First-principles data

hafnium indium carbide MAX phase; r2SCAN+rVV10; energy of formation: -0.84 eV per atom
SbSr (space group No. 189); DFT-PBEsol (remark: doubtful: the k-mesh, or the interpolation on it, may be too coarse); lowest optical phonon at the zone centre (negative if imaginary): 25.12 cm⁻¹
Hg2Mo3Te3 (space group No. 187); r2SCAN+rVV10; net moment: 0.00 μB per atom
YNi2Zn3 (space group P6/mmm); DFT-r2SCAN; phonon-limited resistivity at 300 K along the best direction: 8.28 μΩ cm; ratio of the highest to the lowest resistivity by direction: 2.22; phonon-limited resistivity at 77 K by Ziman's formula in r2SCAN: 2.14 μΩ cm; rise of the phonon-limited resistivity with temperature at 300 K in r2SCAN: 0.358 % per K; Drude lifetime of the electrons at 300 K in r2SCAN: 11.4 fs; plasma energy in r2SCAN: 5.74 eV